Calculated properties

According to r²SCAN, O5 V2 in #139 (in the Nb2O5 lattice) has a mean distance to the nearest neighbour of 1.756 Å and a mean distance from the V site to its first shell of neighbours of 1.986 Å.
At the r²SCAN+U level, C2 Fr1 Ni1 O6 in #148 shows a plasma frequency of 1.24 eV, a rms Fermi velocity of 2.06 ×10⁵ m/s, a resistivity times mean free path of 66.1 ×10⁻¹⁶ Ω m², a lowest plasma frequency of 0.14 eV, a highest plasma frequency of 1.51 eV and a resistivity times mean free path along best axis of 44.3 ×10⁻¹⁶ Ω m².
According to r²SCAN, Ga1 Sn1 Y1 in #109 has a mean Bader charge (Y) of 1.59 e, a mean Bader charge (Ga) of -0.69 e and a mean Bader charge (Sn) of -0.90 e.
According to r²SCAN + spin-orbit coupling, P2 S7 Zr1 in #70 has a valence spin splitting of 0.00 meV, a valence spin splitting coefficient α of 0.00 eV Å, a conduction spin splitting of 0.00 meV and a conduction spin splitting coefficient α of 0.00 eV Å.
According to r²SCAN shifted to the HSE06 gap, In3 Ru1 in #136 has a calculated onset above band gap of 0.58 eV, an onset of direct absorption at 10 per μm of 1.20 eV, a direct absorption at 589 nm of 32 per μm and an efficiency of an ideal solar cell 0.5 μm thick by direct absorption of 11.4 %.
According to r²SCAN+SOC, the (110) facet of half-Heusler ZrRuSb (thickness t = 15.5 Å) (remark: doubtful: it includes the strain energy of another functional's geometry) has a surface energy of 1.45 J/m2.
At the r²SCAN+rVV10 level, the (001) surface of Hg3As4O12I2 in P-1 shows a surface energy of 0.09 J/m2.
According to HSE06, interstitial H in BiB2O4F in P32 (remark: further charges may be stable) has a transition level above valence band (+1/-1) of 4.10 eV and a transition level below conduction band (+1/-1) of 1.85 eV.
According to r²SCAN+U, Co1 Fe1 O8 P2 in #1 has an elastic constant (C44) of 46.4 GPa, an elastic constant (C55) of 38.7 GPa, an elastic constant (C66) of 49.2 GPa, an elastic constant (C14) of 7.2 GPa, an elastic constant (C15) of -1.8 GPa and an elastic constant (C16) of -3.3 GPa.
At the r²SCAN+rVV10 with HSE06 band edges level, orthorhombic LaYO3(001) contacted by fcc Cu(110) (remark: this method failed a lab check: a barrier's change between two metals on one substrate) shows an electron barrier of 2.82 eV and a hole barrier of 3.53 eV.
At the WC level, MnPtP in P4/nmm shows a density of states within about 0.2 eV of the Fermi level of 0.602 states/eV per atom, a spin polarisation near the Fermi level of -40.52 %, a largest spin moment on one atom of 2.125 μB, a magnetocrystalline anisotropy (positive for an easy axis) of -0.355 meV/atom, a magnetocrystalline anisotropy per volume (positive for an easy axis) of -4.147 MJ/m³ and an orbital moment of the most magnetic element of 0.021 μB.
According to HSE06, Cl substituting for Te (site 2 of 2) in La4AsTe3 in Cmmm (1 in 12) (remark: doubtful: it includes the strain energy of another functional's geometry) has a substitution energy of 0.40 eV.
According to GFN1-xTB (tight binding), Ge5 Si1 in #11 has a volume of 23.9 Å³/atom.
At the r²SCAN+rVV10 with HSE06 band edges level, chlorine incorporated on the sulfur sublattice in Ge1 Pd1 S3 in #12 (4i site, fractional coordinates 0.13, 0, 0.97, growth regime where this defect forms most readily) shows a formation energy with Fermi level in mid gap of 0.98 eV.
At the r²SCAN+rVV10 level, Cl6 Cs2 K1 Ru1 in #225 shows a nearest neighbours (Ru–Cl) of 2.37 Å, a nearest neighbours (K–Cl) of 2.92 Å and a nearest neighbours (Cs–Cl) of 3.75 Å.
According to r²SCAN, K4P4O12·2H2O in #2 has a gap slope with pressure of 132 meV/GPa, a calculated gap slope with log volume of -3.44 eV, a calculated least direct gap slope with log volume of -3.44 eV and a hydrostatic bulk modulus of 26.1 GPa.
At the r²SCAN+rVV10 level, I4 Pu1 in #2 shows an exfoliation energy of 12.0 meV/Å², an exfoliation energy of 68 meV/atom and an exfoliation energy from a better stacking of 12.5 meV/Å².
According to r²SCAN, N4 Sr3 U1 in #13 has an energy above hull of 0.0 meV/atom, a cohesive energy of 5.04 eV/atom, a density of 6.71 g/cm³ and a formation energy with spin-orbit coupling of -1.314 eV/atom.
At the r²SCAN level, Al2 Fe5 Ga1 in #139 shows an electrons per atom (filled shells, Al 3p) of 2.6 and a band centre from the Fermi level (filled shells, Al 3p) of -4.08 eV.
At the r²SCAN level, Hf2 Ru1 Ta2 W1 in #25 (superlattice, 2/2 stacking) shows a density of 15.62 g/cm³, a mean distance to the nearest neighbour of 2.779 Å, a lattice constant a of 3.244 Å, a lattice constant b of 10.09 Å, a lattice constant c of 6.522 Å and a mean distance from Ta to its 14 nearest neighbours of 3.035 Å.
According to r²SCAN+U, Al1 Ba1 Li1 O12 Si3 V2 in #4 (temperature: 300) (remark: without scattering by spins) has a lattice thermal conductivity in its best direction at 300 K by the Boltzmann equation in r2SCAN+U of 4.41 W/(m K), a mean lattice thermal conductivity with one isotope of each element at 300 K by the Boltzmann equation in r2SCAN+U of 3.17 W/(m K), a lattice thermal conductivity along a at 300 K by the Boltzmann equation in r2SCAN+U of 4.41 W/(m K), a lattice thermal conductivity along b at 300 K by the Boltzmann equation in r2SCAN+U of 4.20 W/(m K) and a lattice thermal conductivity along c at 300 K by the Boltzmann equation in r2SCAN+U of 0.95 W/(m K).
According to r²SCAN+rVV10, Ge2 K2 Se5 in #11 has an electron mass (along b) of 0.46 m_e, an electron mass (at 4° from [101]) of 0.66 m_e and an electron mass (at 5° from [10−1]) of 0.71 m_e.
At the r²SCAN level, beta-Sr2SiO4 in P21/c shows a gap slope with pressure of 78.3 meV/GPa, a calculated gap slope with log volume of -7.13 eV, a calculated least direct gap slope with log volume of -7.25 eV and a hydrostatic bulk modulus of 91.0 GPa.
According to HSE06, Fd-3m Si(110) on P-4m2 AlInP2(100) [zincblende (110)], fit 3 (remark: not checked against measurements) has a valence offset (film less substrate) of 0.44 eV and a conduction offset (film less substrate) of -0.62 eV.